Computed values

ZnSe(001) with a La overlayer; r2SCAN with HSE06 band edges (remark: this method failed a lab check: a barrier's change between two contacts on one III–V crystal; this method failed a lab check: a barrier's change between two nitrides or other such compounds on Si or Ge); n-type Schottky barrier 0.39 eV; p-type Schottky barrier 1.90 eV
ReB2 on c-BN(110); r2SCAN with HSE06 band edges (remark: this method failed its lab check); n-type Schottky barrier 3.09 eV; p-type Schottky barrier 2.69 eV
LaPt2(110) on a B6O(01-12) substrate, lattice match 2; r2SCAN+rVV10 with HSE06 band edges (remark: this method failed a lab check: a barrier's change between two metals on one substrate); n-type Schottky barrier 1.41 eV; p-type Schottky barrier 1.39 eV
YGe3(001) on a SrAl4O7(110) substrate; r2SCAN+rVV10 with HSE06 band edges (remark: this method failed a lab check: a barrier's change between two metals on one substrate); n-type Schottky barrier 1.72 eV; p-type Schottky barrier 3.87 eV
Cu(111) on a SnSe(010) [Cmcm] substrate; r2SCAN+rVV10 with HSE06 band edges (remark: this method failed a lab check: a barrier's change between two metals on one substrate); n-type Schottky barrier 0.24 eV; p-type Schottky barrier 0.25 eV
Si(111) with a NbO overlayer; r2SCAN with HSE06 band edges (remark: this method failed its lab check); n-type Schottky barrier 0.27 eV; p-type Schottky barrier 0.85 eV
ZnO(0001) with an AuCu3 overlayer; r2SCAN with HSE06 band edges (remark: this method failed its lab check); n-type Schottky barrier -0.25 eV; p-type Schottky barrier 2.75 eV
InGaAs2(001) with a Ti2Ga3 overlayer; r2SCAN with HSE06 band edges (remark: this method failed its lab check); n-type Schottky barrier -0.09 eV; p-type Schottky barrier 0.61 eV
ZnSe(001) with a Ca overlayer; r2SCAN with HSE06 band edges (remark: this method failed a lab check: a barrier's change between two contacts on one III–V crystal; this method failed a lab check: a barrier's change between two nitrides or other such compounds on Si or Ge); n-type Schottky barrier -0.234 eV; p-type Schottky barrier 2.53 eV
P-3m1 PdTe2(0001) on R3m ZrCl2(0001), fit 2; r2SCAN+rVV10 with HSE06 band edges (remark: this method failed a lab check: a barrier's change between two metals on one substrate); n-type Schottky barrier 1.16 eV; p-type Schottky barrier 0.213 eV
WN(0001) on a K2Te(111) substrate; r2SCAN+rVV10 with HSE06 band edges (remark: this method failed a lab check: a barrier's change between two metals on one substrate); n-type Schottky barrier 2.47 eV; p-type Schottky barrier 0.315 eV
Pr(0001) on a CaF2(111) substrate; r2SCAN+rVV10 with HSE06 band edges (remark: this method failed a lab check: a barrier's change between two metals on one substrate; 4f levels left out); n-type Schottky barrier 1.78 eV; p-type Schottky barrier 7.71 eV
a-La0.8Ba0.2O1.4/SiGe interface; r2SCAN with hybrid band edges (remark: a learned potential made the glass; this method failed its lab check); conduction band offset (CBO, La0.8Ba0.2O1.4 relative to SiGe) 1.757 eV; valence band offset (VBO, barrier for holes) 2.113 eV
ZrMo2(100) on a Cu3VS4(100) substrate; r2SCAN+rVV10 with HSE06 band edges (remark: this method failed a lab check: a barrier's change between two metals on one substrate); n-type Schottky barrier 0.651 eV; p-type Schottky barrier 1.35 eV
Cd2SeTe(001) with a NiAs overlayer; r2SCAN with HSE06 band edges (remark: this method failed a lab check: a barrier's change between two contacts on one III–V crystal; this method failed a lab check: a barrier's change between two nitrides or other such compounds on Si or Ge); n-type Schottky barrier 0.108 eV; p-type Schottky barrier 0.989 eV
Pt3Sn(111) on Ta2O5(110) (B-type pentoxide structure); r2SCAN+rVV10 with HSE06 band edges; n-type Schottky barrier 2.22 eV
HoTl(110) on a SiO2(110) [I-42d] substrate; r2SCAN+rVV10 with HSE06 band edges (remark: this method failed a lab check: a barrier's change between two metals on one substrate; 4f levels left out); n-type Schottky barrier 2.31 eV; p-type Schottky barrier 5.52 eV
SrGa4(112) on a HfSe2(0001) substrate; r2SCAN+rVV10 with HSE06 band edges (remark: this method failed a lab check: a barrier's change between two metals on one substrate); n-type Schottky barrier 0.18 eV; p-type Schottky barrier 0.82 eV
ZrSi on InAs(001); r2SCAN with HSE06 band edges (remark: this method failed a lab check: a barrier's change between two contacts on one III–V crystal; this method failed a lab check: a barrier's change between two nitrides or other such compounds on Si or Ge); n-type Schottky barrier -0.41 eV; p-type Schottky barrier 0.66 eV
P213 CoSi(100) on P42/mnm FeGa3(001); r2SCAN+rVV10 with HSE06 band edges (remark: this method failed a lab check: a barrier's change between two metals on one substrate); n-type Schottky barrier 0.29 eV; p-type Schottky barrier 0.63 eV
YAg(110) on a HfS2(0001) substrate; r2SCAN+rVV10 with HSE06 band edges (remark: this method failed a lab check: a barrier's change between two metals on one substrate); n-type Schottky barrier 0.215 eV; p-type Schottky barrier 1.63 eV
Ti2N(110) on a La2SiO5(010) substrate, lattice match 2; r2SCAN+rVV10 with HSE06 band edges (remark: this method failed a lab check: a barrier's change between two metals on one substrate); n-type Schottky barrier 1.60 eV; p-type Schottky barrier 4.64 eV
Ag on SiGe(110); r2SCAN with HSE06 band edges; n-type Schottky barrier 0.77 eV; p-type Schottky barrier 0.27 eV
ScPd3(100) on a monoclinic ZrO2(111) substrate; r2SCAN+rVV10 with HSE06 band edges (remark: this method failed a lab check: a barrier's change between two metals on one substrate); n-type Schottky barrier 1.14 eV; p-type Schottky barrier 4.06 eV